Simulation summary

compound, symmetry, system, expt., theory, remark, result
NiS₂O₆, "R3, no. 146", -, -, HSE06 hybrid DFT, -, calculated direct band gap 4.91 eV
Fe₂Rh₃Si, "P4/nmm, no. 129", -, -, r2SCAN meta-GGA, -, highest magnetic moment on any atom 3.40 μ_B; μ_0M_s 1.23 T; magnitude of the spin polarization at the Fermi level 41 %; energy gain of the FM state over the most stable alternative spin configuration 14 meV per magnetic atom
MgNiSn₃, "C2/m, no. 12", -, -, r2SCAN meta-GGA, -, 450 nm reflectance 60 %; 550 nm reflectance 64 %; 633 nm reflectance 69 %; 650 nm reflectance 69 %
Mo6Ni6C, Fd-3m, -, -, r2SCAN meta-GGA, -, mean on-site force constant Φii of Mo 186 N/m; mean on-site force constant Φii of Ni 207 N/m; mean on-site force constant Φii of C 218 N/m
BaZnOS, Pca21, -, -, r2SCAN meta-GGA, -, shear modulus 29.4 GPa; modulus of elasticity 72.3 GPa; lateral contraction ratio ν 0.23; density 4.93 g/cm³; modulus of hydrostatic compression 41.7 GPa; elastic anisotropy (universal index) 1.9
Ta₅Se₂, "I4/mmm, no. 139", -, -, r2SCAN+D4, -, shear modulus 43 GPa; modulus of elasticity 109 GPa
TiAu4, C2/m, "Co substituting for Ti, 1 in 6", -, DFT (PBEsol), -, density of states within about 0.4 eV of the Fermi energy 0.558 states/eV per atom; spin polarization ratio near the Fermi energy -16.35 %; net magnetic moment of the simulation cell (spin only) 2.605 μ_B; largest local magnetic moment (spin contribution) 1.943 μ_B
HfNb₂As, "Cmcm, no. 63", -, -, r2SCAN meta-GGA, -, principal component of the electric field gradient at the hafnium site 11.9 ×10²¹ V/m²; quadrupole asymmetry parameter for hafnium 0.65; modulus of the hafnium nuclear quadrupole coupling e²Qq/h 972 MHz; highest Hf NQR frequency 199 MHz; principal component of the electric field gradient at the niobium site -5.55 ×10²¹ V/m²; quadrupole asymmetry parameter for niobium 0.47
CsNaHfF₆, "P3̄1c, no. 163", -, -, r2SCAN meta-GGA, -, bulk modulus K 21 GPa
Pr2Al3Ge4, Cmce, -, -, r2SCAN meta-GGA, -, interband contribution to ε2 at 3 eV 23; interband contribution to ε2 at 5 eV 8.3
Mg₂Ta₂FeCoIr₂, "P4̄m2, no. 115", -, -, r2SCAN meta-GGA, -, 5d-projected electron count per Ir site in the occupied bands 8.1; Ir 5d-band center vs. EF (occupied states) -3.47 eV
Ca₄Al₂Si₂O₁₁, "C2, no. 5", compare: mixture, -, PBEsol against the same mixture relaxed again, -, PBEsol decomposition energy ΔE_decomp (compound minus competing-phase mixture) 21 meV atom⁻¹
Na₂V₃O₅(PO₄)₂, "Pccn, no. 56", -, -, r2SCAN+U, -, principal component of the electric field gradient at the sodium site 0.80 ×10²¹ V/m²; quadrupole asymmetry parameter for sodium 0.72; modulus of the sodium nuclear quadrupole coupling e²Qq/h 2.01 MHz; highest Na NQR frequency 1.09 MHz; principal component of the electric field gradient at the phosphorus site 0.79 ×10²¹ V/m²; quadrupole asymmetry parameter for phosphorus 0.71
Cs₃ScCl₆, "C2/c, no. 15", -, -, r2SCAN+rVV10, -, ΔEf -2.50 eV atom⁻¹
NiSe, "P3̄m1, no. 164", -, -, HSE06 hybrid DFT, -, calculated Eg 0.00 eV
ordered Mg₀.₂₅Zn₀.₇₅O, "Pmn2₁, no. 31", -, -, r2SCAN meta-GGA, -, mean on-site force constant Φii of Mg 214 N/m; mean on-site force constant Φii of Zn 178 N/m; mean on-site force constant Φii of O 206 N/m
C₂₀H₁₄, "P2₁, no. 4", -, -, r2SCAN+rVV10, -, ΔEf 0.09 eV atom⁻¹
Ta₆CoAs₂, "P6̄2m, no. 189", -, -, r2SCAN meta-GGA, -, ρλ along the worst axis 16.8 ×10⁻¹⁶ Ω m²
CaMg₃Sn₂, "C2/m, no. 12", -, -, r2SCAN meta-GGA, -, calcium 3d density of states at the Fermi energy per eV per calcium atom 0.21; tin 5s density of states at the Fermi energy per eV per tin atom 0.011; tin 5p density of states at the Fermi energy per eV per tin atom 0.55
Pb2MnOsO8, Cmmm, -, -, HSE06 hybrid DFT, -, calculated Eg 0.00 eV
Pn-3m Cu2O(110) on Cmc21 BaMgF4(010), -, -, -, r2SCAN+rVV10 with HSE06 band edges, -, band offset VBM(film) − VBM(substrate) 5.09 eV; band offset CBM(film) − CBM(substrate) -2.42 eV
C₁₆H₁₅ClN₄O₂, "P1̄, no. 2", -, -, r2SCAN+rVV10 shifted to the HSE06 gap, -, "n (λ = 589 nm, E at 35° to a) 1.54; index of refraction at 44° to the b-axis for a wavelength of 589 nm 1.94; index of refraction at 49° to the b-axis for a wavelength of 589 nm 2.77"
Al₂(SeO₄)₃, "R3̄, no. 148", "(0001) face, top layer Al, then 3 O and 3 O, from the bulk band edges", -, r2SCAN meta-GGA, -, E_vac − E_CBM 5.11 eV
GeO₂, "C2, no. 5", -, "GeO2 (rutile, P42/mnm): band gap = 4.68 eV", r2SCAN meta-GGA, -, r2SCAN-calculated gap in the absence of spin-orbit effects 4.14 eV
Ba₂ZnTeS₅, "Cmc2₁, no. 36", -, -, r2SCAN+rVV10, -, density 4.54 g/cm³
Rb₂CuClF₃, "Aea2, no. 41", -, -, r2SCAN with spin–orbit coupling, -, copper orbital moment m_orb for S ∥ c 0.035 μ_B; Cu orbital moment for magnetization along the b axis 0.055 μ_B
Sc₁₂Co₆Al, "Im3̄, no. 204", -, -, r2SCAN meta-GGA, "metallic, and in good metals electrons carry most of the heat", Pugh ratio (K/G) 1.82; speed of sound (longitudinal) 5.53 km s⁻¹; transverse sound velocity 3.11 km s⁻¹; mean sound speed 3.46 km s⁻¹; Debye temperature 387 K; minimal lattice thermal conductivity (k_min) 0.92 W/(m·K)
CaAu₈Zn₄, "I4/mmm, no. 139", -, -, r2SCAN meta-GGA, -, shortest Au–Zn distance 2.67 Å; shortest Ca–Au distance 3.05 Å
NaRuO₃, "C2/m, no. 12", -, -, N12, -, calculated Eg 0.00 eV
Cu₅Sn₂, "Cmcm, no. 63", -, -, DFT (PBEsol), -, density 8.90 g/cm³; E_hull (compound itself excluded from the hull) 25 meV atom⁻¹; DOS(EF) 0.35 per eV per atom
Cs₂TlIn₃F₁₂, "R3̄m, no. 166", -, -, HSE06 hybrid DFT, -, calculated Eg 5.24 eV
ZrTi₂Co, "Pnma, no. 62", -, -, r2SCAN meta-GGA, -, shortest Ti–Co distance 2.39 Å; shortest Zr–Co distance 2.60 Å